{"formula": "Sc2CuAuC", "sg": "P4/mmm", "xc": "r2SCAN", "energy above hull [meV/atom]": 82, "cohesive energy [eV/atom]": 5.12, "states at Fermi level [per eV per atom]": 0.51, "unenhanced Sommerfeld coefficient [mJ/(mol K²)]": 6.05, "density [g/cm³]": 7.68, "formation energy with spin-orbit coupling [eV/atom]": -0.533}
{"formula": "Ba3Cu2O4F2", "sg": "I4/mmm", "xc": "r2SCAN", "isochoric heat capacity (50 K) [J/(mol K)]": 59, "isochoric heat capacity (100 K) [J/(mol K)]": 141, "isochoric heat capacity (200 K) [J/(mol K)]": 218, "isochoric heat capacity (298 K) [J/(mol K)]": 244, "isochoric heat capacity (600 K) [J/(mol K)]": 266, "isochoric heat capacity (1000 K) [J/(mol K)]": 272}
{"formula": "Ni6GeS2", "sg": "#107", "xc": "r2SCAN", "energy above hull [meV/atom]": 42, "cohesive energy [eV/atom]": 4.50, "states at Fermi level [per eV per atom]": 0.49, "unenhanced Sommerfeld coefficient [mJ/(mol K²)]": 10.35, "density [g/cm³]": 7.36}
{"formula": "LaRh2ZnSi", "sg": "#129", "xc": "r2SCAN", "energy above hull [meV/atom]": 0.0, "cohesive energy [eV/atom]": 5.14, "states at Fermi level [per eV per atom]": 0.34, "unenhanced Sommerfeld coefficient [mJ/(mol K²)]": 4.05, "density [g/cm³]": 8.14}
{"formula": "MnCr2SnO6", "sg": "#146", "xc": "r²SCAN+U", "isochoric heat capacity (50 K) [J/(mol K)]": 16, "isochoric heat capacity (100 K) [J/(mol K)]": 60, "isochoric heat capacity (200 K) [J/(mol K)]": 141, "isochoric heat capacity (298 K) [J/(mol K)]": 186, "isochoric heat capacity (600 K) [J/(mol K)]": 230, "isochoric heat capacity (1000 K) [J/(mol K)]": 242}
{"formula": "La3Ir5Al6", "sg": "#59", "xc": "r2SCAN", "energy above hull [meV/atom]": 65, "cohesive energy [eV/atom]": 5.80, "states at Fermi level [per eV per atom]": 0.49, "unenhanced Sommerfeld coefficient [mJ/(mol K²)]": 16.2, "density [g/cm³]": 9.71, "formation energy with spin-orbit coupling [eV/atom]": -0.862}
{"formula": "TaNiAgAl", "sg": "F-43m", "xc": "PBEsol+DMFT", "electronic heat capacity coefficient γ [mJ/(mol K²)]": 7.380}
{"formula": "BaSi2As2", "sg": "#105", "xc": "r²SCAN+rVV10", "isochoric heat capacity (50 K) [J/(mol K)]": 38.0, "isochoric heat capacity (100 K) [J/(mol K)]": 70.5, "isochoric heat capacity (200 K) [J/(mol K)]": 101.0, "isochoric heat capacity (298 K) [J/(mol K)]": 112.5, "isochoric heat capacity (600 K) [J/(mol K)]": 121.5, "isochoric heat capacity (1000 K) [J/(mol K)]": 123.5}
{"formula": "YNi3Ga4", "sg": "#123", "xc": "r2SCAN", "energy above hull [meV/atom]": 96, "cohesive energy [eV/atom]": 4.14, "states at Fermi level [per eV per atom]": 0.55, "unenhanced Sommerfeld coefficient [mJ/(mol K²)]": 10.40, "density [g/cm³]": 7.26}
{"formula": "Au6AlGe", "sg": "I4/mmm", "xc": "r2SCAN", "energy above hull [meV/atom]": 92, "cohesive energy [eV/atom]": 3.54, "states at Fermi level [per eV per atom]": 0.29, "unenhanced Sommerfeld coefficient [mJ/(mol K²)]": 5.52, "density [g/cm³]": 15.16, "formation energy with spin-orbit coupling [eV/atom]": -0.046}
{"formula": "Y3Co2Ge7", "sg": "#65", "xc": "r2SCAN", "energy above hull [meV/atom]": 22, "cohesive energy [eV/atom]": 4.66, "states at Fermi level [per eV per atom]": 0.49, "unenhanced Sommerfeld coefficient [mJ/(mol K²)]": 13.8, "density [g/cm³]": 6.82}
{"formula": "PrCoGe3", "sg": "#107", "xc": "r2SCAN", "energy above hull [meV/atom]": 0.0, "states at Fermi level [per eV per atom]": 0.34, "unenhanced Sommerfeld coefficient [mJ/(mol K²)]": 4.00, "density [g/cm³]": 7.58}
{"formula": "Ni5GeS2", "sg": "#139", "case": "two-dimensional crystal, 1 ML", "xc": "PBEsol+DMFT", "electronic heat capacity coefficient γ [mJ/(mol K²)]": 17.680}
{"formula": "HfTiTe4", "sg": "#74", "xc": "PBEsol+DMFT", "electronic heat capacity coefficient γ [mJ/(mol K²)]": 2.154}
{"formula": "Ta4CrC4", "sg": "#87", "xc": "PBEsol+DMFT", "electronic heat capacity coefficient γ [mJ/(mol K²)]": 10.809}
{"formula": "(100) Ti2VC3 surface", "sg": "#139", "case": "t_film = 4.5 Å", "xc": "PBEsol+DMFT", "electronic heat capacity coefficient γ [mJ/(mol K²)]": 7.050}